Calculations on monoclinic FeCeSb2 [C2/m] with r2SCAN meta-GGA yield a nearest neighbours (Fe–Fe) of 2.67 Å, a nearest neighbours (Fe–Sb) of 2.71 Å, a nearest neighbours (Sb–Sb) of 3.01 Å and a nearest neighbours (Ce–Sb) of 3.24 Å.
Calculations on LiLa2Pt4Si3 [P-4m2] with r2SCAN meta-GGA yield a nearest neighbours (Pt–Si) of 2.41 Å, a nearest neighbours (Li–Pt) of 2.49 Å and a nearest neighbours (La–Pt) of 3.23 Å.
With r2SCAN+U, we obtain for orthorhombic MoFrF6 [Immm] a nearest neighbours (Mo–F) of 1.88 Å and a nearest neighbours (Fr–F) of 3.06 Å.
With r2SCAN meta-GGA, we obtain for orthorhombic LaGe3 [Cmcm] a nearest neighbours (Ge–Ge) of 2.47 Å and a nearest neighbours (La–Ge) of 3.12 Å.
Calculations on triclinic Os2Ag5Cl12 [P-1] with r2SCAN+rVV10 yield a nearest neighbours (Os–Os) of 2.22 Å, a nearest neighbours (Os–Cl) of 2.28 Å and a nearest neighbours (Ag–Cl) of 2.46 Å.
Calculations on triclinic C14H14Cl2CuN2 [P-1] with r2SCAN+rVV10 yield a nearest neighbours (H–C) of 1.08 Å, a nearest neighbours (N–C) of 1.29 Å, a nearest neighbours (C–C) of 1.39 Å, a nearest neighbours (N–Cu) of 1.97 Å and a nearest neighbours (Cu–Cl) of 2.21 Å.
Calculations on SrAu2Zn4 [P42/mnm] with r2SCAN meta-GGA yield a nearest neighbours (Au–Zn) of 2.63 Å and a nearest neighbours (Sr–Au) of 3.13 Å.
Calculations on La4GeSbN [Cmcm] with r2SCAN+rVV10 yield a nearest neighbours (La–N) of 2.47 Å, a nearest neighbours (La–Ge) of 3.19 Å and a nearest neighbours (La–Sb) of 3.20 Å.
Calculations on rhombohedral Rb4GeBr6 [R-3c] with r2SCAN+rVV10 yield a nearest neighbours (Ge–Br) of 2.84 Å and a nearest neighbours (Rb–Br) of 3.35 Å.
With r2SCAN meta-GGA, we obtain for trigonal Pu2BiRb3O9 [P3m1] a nearest neighbours (Pu–O) of 1.96 Å, a nearest neighbours (Bi–O) of 2.20 Å and a nearest neighbours (Rb–O) of 2.99 Å.
Calculations on tetragonal NiBiO4 [I41md] with r2SCAN+U yield a nearest neighbours (Ni–O) of 1.90 Å and a nearest neighbours (Bi–O) of 2.08 Å.
With r2SCAN meta-GGA, we obtain for triclinic W2ZnLi2O8 [P-1] a nearest neighbours (W–O) of 1.76 Å, a nearest neighbours (Li–O) of 1.98 Å and a nearest neighbours (Zn–O) of 2.03 Å.
With r2SCAN meta-GGA, we obtain for orthorhombic ZnAgPS4 [Pna21] a nearest neighbours (P–S) of 2.05 Å, a nearest neighbours (Zn–S) of 2.32 Å and a nearest neighbours (Ag–S) of 2.53 Å.
With r2SCAN meta-GGA, we obtain for SrScPt2Ga [I-4m2] a nearest neighbours (Pt–Ga) of 2.66 Å, a nearest neighbours (Sc–Pt) of 2.66 Å and a nearest neighbours (Sr–Pt) of 3.28 Å.
Calculations on Na3Ac2BiS6 [C2/m] with r2SCAN+rVV10 yield a nearest neighbours (Bi–S) of 2.85 Å, a nearest neighbours (Na–S) of 2.90 Å and a nearest neighbours (Ac–S) of 2.97 Å.
With r2SCAN meta-GGA, we obtain for tetragonal Al8FeY2 [P4/mmm] a nearest neighbours (Fe–Al) of 2.48 Å, a nearest neighbours (Al–Al) of 2.60 Å and a nearest neighbours (Y–Al) of 2.98 Å.